Al3 Ce1 Zn6 in Cmcm by r²SCAN -> unit cell volume 678.0 Å³, number of formula units Z 4
ThSeS in P21/m by r2SCAN+rVV10 -> cell volume (18 atoms) 425.3 Å³
Cu15 Ni1 in P6̄m2 by SevenNet-0 (machine-learned potential) -> cell volume (Z = 1) 187.5 Å³
F5 Mn1 Na2 in P4/mmm by r2SCAN+U -> volume of the conventional unit cell 118.3 Å³, number of atoms in the cell 8
Fr1 H3 K2 in P3̄m1 by GGA-PBEsol -> cell volume (Z = 1) 151.1 Å³
Sc3 Si5 in P6̄2m by r²SCAN -> cell volume 133.6 Å³, number of formula units Z 1, volume per atom 16.70 Å³
perovskite praseodymium cobaltite in Pnma by r²SCAN -> volume of the unit cell (20 atoms) 217.8 Å³
As4 Fe2 Hf2 Pd2 Ti1 in Pm by r²SCAN -> cell volume (11 atoms) 184.7 Å³